Calculations on GeNb3C3Sn (Amm2) with HISS yield a unit cell volume of 264.4 Å³, a number of formula units Z of 2 and a volume per atom of 16.53 Å³. With r²SCAN, we obtain for tetragonal CoGe2 (I4/mmm) a unit cell volume of 83.37 Å³ and a number of formula units Z of 2.